First-principles data

Crystal & Space group & Functional & Remark & Result \\
\hline
Pd₅InGe & P4/mmm, tetragonal & PBEsol & - & unit cell volume (7 atoms) 110.6 Å³ \\
Rh₄NiAgAl₆ & C2/m, monoclinic & PBEsol & - & unit-cell volume (Z = 2) 321.1 Å³ \\
HfLi₄Zn & F-43m, cubic & PET-OMat-S (machine-learned potential) & - & unit cell volume 386.7 Å³; number of formula units Z 4 \\
CuSnO2 & P4mm & optB88-vdW & doubtful: it relaxed to a cell whose proportions differ from the given one's by over 8% & unit cell volume 61.69 Å³; number of atoms in the cell 4; volume per atom 15.42 Å³ \\
CoAuTe₄ & P2₁/c, monoclinic & PBE & - & unit-cell volume (Z = 2) 298.9 Å³ \\
AgP2O6 & Pmc21 & r2SCAN & - & unit cell volume 323.6 Å³; number of atoms in the cell 18 \\
Mn₃Fe₃Ga₂ & C2/m, monoclinic & PET-OMat-S (machine-learned potential) & - & volume of the unit cell (Z = 2) 195.2 Å³; volume per atom 12.20 Å³ \\
Ti₂AuB₂ & Cmmm, orthorhombic & r2SCAN & - & volume of the unit cell (Z = 2) 117.5 Å³ \\
cubic Laves phase YAl₂ & - & r2SCAN & - & volume of the unit cell (Z = 8) 483.8 Å³ \\
B2 CoAl & Pm-3m, cubic & PBEsol & - & unit-cell volume (2 atoms) 22.49 Å³ \\
Li3PS4 & I-42m & PET-OMAD-S (machine-learned potential) & - & unit cell volume (Z = 2) 305.6 Å³ \\
Na4MgH6 & Cc & r2SCAN & - & conventional cell volume (44 atoms) 637.6 Å³ \\
Ag₂Te₃ & R-3m, rhombohedral & HSE06+D3(BJ) & - & cell volume V (hexagonal axes, 15 atoms) 361.8 Å³; volume per atom 24.12 Å³ \\
Sr₃Lu₄O₉ & R32, rhombohedral & SevenNet-l3i5 (machine-learned potential) & - & volume of the conventional unit cell (hexagonal axes, Z = 3) 742.5 Å³; volume per atom 15.47 Å³ \\
HfRhSi & Pnma, orthorhombic & r2SCAN & - & volume of the unit cell 187.4 Å³; number of formula units Z 4 \\
SnGe₂O₆ & C222, orthorhombic & PBEsol & - & cell volume (18 atoms) 332.8 Å³; volume per atom 18.49 Å³ \\
ZrTaCN & P4/mmm, tetragonal & r2SCAN & - & volume of the conventional unit cell (4 atoms) 46.76 Å³ \\
Ca₃Ga₂Si₃O₁₂ garnet & - & r2SCAN+rVV10 & - & volume of the conventional unit cell 1707 Å³; number of atoms in the cell 160 \\
La₂Bi₄O₉ & C2, monoclinic & r2SCAN+rVV10 & - & unit cell volume 497.4 Å³; number of formula units Z 2 \\
In₄PAsSb₂ & P3m1, trigonal & PET-OMat-S (machine-learned potential) & - & unit cell volume 258.0 Å³; number of formula units Z 1 \\
Ta₂CrMn₂Fe & C2/m, monoclinic & PET-OMat-S (machine-learned potential) & - & unit-cell volume (12 atoms) 158.7 Å³ \\
Ti₂MoC₃ & Pnma, orthorhombic & r2SCAN & - & unit cell volume (24 atoms) 243.6 Å³ \\
Cs₆O₂Te & P31m, trigonal & r2SCAN+rVV10 & - & conventional cell volume 369.7 Å³; number of atoms in the cell 9 \\
V2CrCo9 & P4/mmm & MACE-MPA-0 (machine-learned potential) & - & unit cell volume 131.7 Å³; number of atoms in the cell 12; volume per atom 10.98 Å³ \\
Sc4Sb3Se & Pmm2 & PET-OMat-S (machine-learned potential) & - & unit cell volume (Z = 1) 199.7 Å³; volume per atom 24.96 Å³ \\
WTeCrMoO12 & P4 & PBEsol & - & volume of the conventional unit cell (Z = 1) 201.4 Å³ \\
VSb₂ & I4/mcm, tetragonal & MS-B86bl & - & unit cell volume 237.4 Å³; number of formula units Z 4 \\
Cs4FeS2I2 & Immm & r2SCAN+rVV10 & - & conventional cell volume 1466 Å³; number of formula units Z 4 \\
Bi8TeSe3P2 & Pm & GFN1-xTB (tight binding) & - & cell volume V (14 atoms) 377.6 Å³ \\
SrSn2O5 & P212121 & r2SCAN & - & cell volume 448.0 Å³; number of atoms in the cell 32 \\
alpha-NaS & P-62m & LDA & - & unit cell volume (12 atoms) 248.7 Å³ \\
Ti₂Fe₃P₂ & R3m, rhombohedral & r2SCAN0+SOC & - & cell volume V (hexagonal axes) 242.0 Å³; number of atoms in the cell 21 \\